Simulation summary

AlTi3C [Pm-3m] by r2SCAN meta-GGA => DOS near E_F (about ±0.2 eV) 0.560 states/eV per atom, Drude plasma energy ħω_p averaged over directions 3.155 eV, ρ_0λ averaged over transport directions 16.32 10⁻¹⁶ Ω m²
KSr2ScSe4 [Cmmm] by r2SCAN meta-GGA => calculated band gap 2.03 eV
Cd2Rh [P4/mmm] by r2SCAN meta-GGA => formation energy from the elements -0.19 eV per atom
Mg2PbP2 [P-3m1] by DFT (PBEsol) => electron–phonon contribution to dE_g/dT near 300 K (lattice held fixed) -0.143 meV/K, electronic part of the relative permittivity from the PBEsol functional 15.8, static dielectric constant (PBEsol) 53.1, average energy of the IR-active phonons calculated with PBEsol 23 meV
FeSb2 [Pnnm], (001) surface plane, 7.8 Å thick by PW91 (remark: doubtful) => work function Φ 4.15 eV
AlLiCs2F6 [Fm-3m] by r2SCAN meta-GGA => average volume per atom 15.3 A^3/atom
Mn3IrH [Pmm2] by r2SCAN meta-GGA => volumetric mass density 10.04 g/cm³, energy relative to competing phases 73 meV atom⁻¹, cohesive energy E_c 4.05 eV per atom, DOS at the Fermi level 0.16 per eV per atom
beta-AlLi by PET-OMat-S (machine-learned potential) => lowest zone-center optical phonon frequency (negative if imaginary) 266.7 cm⁻¹
PtKRbTe2 [Imm2] by r²SCAN+rVV10 => magnetization M 0.00 μB per atom
Al2OsCo [P4/mmm] by PET-OMAD-S (machine-learned potential) => average volume per atom 12.5 A^3/atom
NaAgCl2 [R-3m] by LAK => formation energy from the elements -1.51 eV per atom
Y4GeS3 [R-3m] by isotropic Eliashberg theory in PBEsol => superconducting T_c within the isotropic approximation to Eliashberg theory 0.0 K